monoclinic InAl₃GaP₃As₂ (No. 8); GGA-PBEsol; unit cell volume (20 atoms): 445.5 Å³